Within PBEsol, SbBN₂ [P-4m2] is found to have a unit cell volume of 41.29 Å³, a number of formula units Z of 1 and a volume per atom of 10.32 Å³. Be₂MgN₂ [P-3m1] was studied in r2SCAN, where its unit-cell volume (5 atoms) equals 37.85 Å³ and its volume per atom equals 7.570 Å³.